{"compound": "B4Al3NP6", "space_group": "R3m, rhombohedral", "method": "vdW-DF-cx", "density of states within about 0.4 eV of the Fermi level [states/eV per atom]": 0.072}
{"compound": "V12NiPt3", "space_group": "Pmmm", "method": "DFT (r2SCAN)", "nearest neighbours (V–V) [Å]": 2.32, "nearest neighbours (V–Ni) [Å]": 2.61, "nearest neighbours (V–Pt) [Å]": 2.66}